Simulation summary

compound, symmetry, theory, result
Pd4Al3, Immm, TM, volume of the conventional unit cell 202.0 Å³; number of atoms in the cell 14; volume per atom 14.43 Å³
In4AsP3, No. 121, r²SCAN, cell volume V 422.4 Å³; number of formula units Z 2; volume per atom 26.40 Å³
TaWSi2C4, No. 156, MS-PBEl, unit cell volume (Z = 1) 95.26 Å³
Ba2In2MnO6, No. 139, GGA-PBEsol, conventional cell volume 334.6 Å³; number of formula units Z 2; volume per atom 15.21 Å³
CsGeB3O7, No. 33, HSE, cell volume V 684.0 Å³; number of atoms in the cell 48; volume per atom 14.25 Å³
Be2Zr, No. 191, PET-OMAD-S (machine-learned potential), unit-cell volume (3 atoms) 40.05 Å³
BaAg2InSn, No. 44, r2SCAN+SOC, unit cell volume 272.7 Å³; number of formula units Z 2; volume per atom 27.27 Å³
TaTiVMo5, No. 107, optPBE-vdW, unit cell volume (16 atoms) 253.1 Å³
Cu5Au, No. 12, GGA-PBEsol, volume of the unit cell (12 atoms) 148.5 Å³
Ba2SrCaTe4, No. 139, PET-OMat-S+D3(BJ) (machine-learned potential), volume of the conventional unit cell 618.8 Å³; number of formula units Z 2
Sc3MoN4, C2, r²SCAN, unit cell volume 700.2 Å³; number of atoms in the cell 64
ScAg2Al3, No. 191, HSE, unit cell volume (Z = 1) 107.9 Å³